Computed values

| Formula | Symmetry | Functional | Result |
|---|---|---|---|
| GaIn$_{2}$LaBr$_{6}$ | #146 | r2SCAN+rVV10 | La–Br nearest-neighbor distance 2.93 Å; Ga–Br nearest-neighbor distance 3.07 Å; In–Br nearest-neighbor distance 3.22 Å |
| HgK$_{3}$Cs$_{3}$F$_{8}$ | #166 | r²SCAN | Hg–F nearest-neighbor distance 2.34 Å; K–F nearest-neighbor distance 2.67 Å; Cs–F nearest-neighbor distance 2.94 Å |
| PuBaO$_{4}$ | #57 | r2SCAN+U | Pu–O nearest-neighbor distance 1.85 Å; Ba–O nearest-neighbor distance 2.72 Å |
| Bi$_{2}$In$_{3}$Ag | #63 | r2SCAN+rVV10 | Ag–In nearest-neighbor distance 2.72 Å; Ag–Bi nearest-neighbor distance 3.14 Å; shortest In–In distance 3.23 Å |
| Mo$_{4}$Sr$_{5}$Ba$_{7}$N$_{16}$ | #4 | r²SCAN | Mo–N nearest-neighbor distance 1.86 Å; Sr–N nearest-neighbor distance 2.54 Å; Ba–N nearest-neighbor distance 2.68 Å |
| Au$_{2}$Sr$_{2}$Ba | #11 | r²SCAN | shortest Au–Au distance 3.11 Å; Sr–Au nearest-neighbor distance 3.19 Å; Ba–Au nearest-neighbor distance 3.33 Å |
| Gd3CuSnS7 | P63 | r²SCAN | Cu–S nearest-neighbor distance 2.22 Å; Sn–S nearest-neighbor distance 2.38 Å; Gd–S nearest-neighbor distance 2.75 Å |
| IrNiV$_{6}$ | #200 | r²SCAN | shortest V–V distance 2.32 Å; V–Ni nearest-neighbor distance 2.62 Å; V–Ir nearest-neighbor distance 2.63 Å |
| PaBa$_{2}$Na$_{3}$Se$_{6}$ | #12 | r2SCAN+rVV10 | Pa–Se nearest-neighbor distance 2.78 Å; Na–Se nearest-neighbor distance 2.98 Å; Ba–Se nearest-neighbor distance 3.20 Å |
| WTa$_{5}$ | #123 | r²SCAN | Ta–W nearest-neighbor distance 2.80 Å; shortest Ta–Ta distance 2.84 Å |
| Ir$_{2}$HfMg | #123 | r²SCAN | Hf–Ir nearest-neighbor distance 2.75 Å; Mg–Ir nearest-neighbor distance 2.75 Å |
| MnAg$_{3}$F$_{6}$ | #14 | r2SCAN+U | Mn–F nearest-neighbor distance 1.86 Å; Ag–F nearest-neighbor distance 2.33 Å |
| GaIr$_{2}$Sr$_{2}$ | #15 | r²SCAN | Ir–Ga nearest-neighbor distance 2.57 Å; Sr–Ir nearest-neighbor distance 3.11 Å |
| SCBO (SrCu$_{2}$(BO$_{3}$)$_{2}$) | #121 | r²SCAN | B–O nearest-neighbor distance 1.36 Å; Cu–O nearest-neighbor distance 1.92 Å; Sr–O nearest-neighbor distance 2.61 Å |
| NiTeSe | #31 | r²SCAN | Ni–Se nearest-neighbor distance 2.55 Å; Te–Se nearest-neighbor distance 2.61 Å |
| HfTaTe4 | P2/m | r2SCAN+rVV10 | Ta–Te nearest-neighbor distance 2.81 Å; Hf–Te nearest-neighbor distance 2.85 Å |
| InBa$_{2}$Si | #38 | r²SCAN | In–Si nearest-neighbor distance 2.78 Å; Ba–Si nearest-neighbor distance 3.54 Å; Ba–In nearest-neighbor distance 3.57 Å |
| Sr3CaAg4 | Pm | r²SCAN | shortest Ag–Ag distance 2.86 Å; Ca–Ag nearest-neighbor distance 3.21 Å; Sr–Ag nearest-neighbor distance 3.24 Å |
| HfCu9In2 | R-3m | r²SCAN | shortest Cu–Cu distance 2.43 Å; Cu–In nearest-neighbor distance 2.80 Å; Hf–Cu nearest-neighbor distance 2.83 Å |
| GaCu$_{4}$Ca | #65 | r²SCAN | Cu–Ga nearest-neighbor distance 2.50 Å; shortest Cu–Cu distance 2.51 Å; Ca–Cu nearest-neighbor distance 2.93 Å |
| Au$_{5}$Pd$_{5}$Fe$_{2}$ | #12 | r²SCAN | Fe–Pd nearest-neighbor distance 2.69 Å; Pd–Au nearest-neighbor distance 2.74 Å; shortest Au–Au distance 2.78 Å |
| TlK$_{3}$Rb$_{2}$Br$_{6}$ | #12 | r2SCAN+rVV10 | K–Br nearest-neighbor distance 3.26 Å; Tl–Br nearest-neighbor distance 3.34 Å; Rb–Br nearest-neighbor distance 3.37 Å |
| Ga$_{3}$Zn$_{4}$Ca$_{2}$Si | #115 | r²SCAN | Zn–Ga nearest-neighbor distance 2.45 Å; Zn–Si nearest-neighbor distance 2.55 Å; Ca–Ga nearest-neighbor distance 3.16 Å |
| CsRbSn2Bi2 | P3m1 | r2SCAN+rVV10 | Sn–Bi nearest-neighbor distance 3.00 Å; Rb–Bi nearest-neighbor distance 3.70 Å; Cs–Bi nearest-neighbor distance 3.84 Å |
| Th$_{3}$Ge$_{2}$ | #127 | r²SCAN | shortest Ge–Ge distance 2.74 Å; Th–Ge nearest-neighbor distance 3.09 Å |
| NiTl$_{2}$As$_{2}$O$_{6}$ | #2 | r2SCAN+U+rVV10 | As–O nearest-neighbor distance 1.68 Å; Ni–O nearest-neighbor distance 1.91 Å; Tl–O nearest-neighbor distance 2.60 Å |
| Zr4Ni3Al16 | P4/mmm | r²SCAN | Ni–Al nearest-neighbor distance 2.30 Å; shortest Al–Al distance 2.62 Å; Zr–Al nearest-neighbor distance 2.92 Å |
| ZnCu$_{2}$CaBa$_{2}$O$_{6}$ | #123 | r2SCAN+U | Zn–O nearest-neighbor distance 1.74 Å; Cu–O nearest-neighbor distance 1.94 Å; Ca–O nearest-neighbor distance 2.48 Å; Ba–O nearest-neighbor distance 2.71 Å |
| Al$_{4}$Co$_{3}$Ti$_{8}$ | #115 | r²SCAN | Ti–Co nearest-neighbor distance 2.38 Å; Co–Al nearest-neighbor distance 2.51 Å; Ti–Al nearest-neighbor distance 2.76 Å |
| Sc$_{2}$La$_{2}$CSb$_{2}$ | #139 | r²SCAN | Sc–C nearest-neighbor distance 2.30 Å; La–C nearest-neighbor distance 2.69 Å; Sc–Sb nearest-neighbor distance 3.12 Å |
| PtRh$_{6}$Mn | #123 | r²SCAN | shortest Rh–Rh distance 2.67 Å; Mn–Rh nearest-neighbor distance 2.69 Å; Rh–Pt nearest-neighbor distance 2.70 Å |
| Ca2Ir2InSn3 | Cm | r²SCAN | Ir–Sn nearest-neighbor distance 2.71 Å; Ir–In nearest-neighbor distance 2.77 Å; Ca–Ir nearest-neighbor distance 3.01 Å |